Simulation summary

crystal & symmetry & theory & volume [Å³ per atom] \\
\hline
tetragonal Pa2Sr2O5Se2 & I4/mmm, #139 & DFT (r2SCAN) & 21 \\
TaAlRu & Pmma & r2SCAN+D3(BJ)-ATM & 15 \\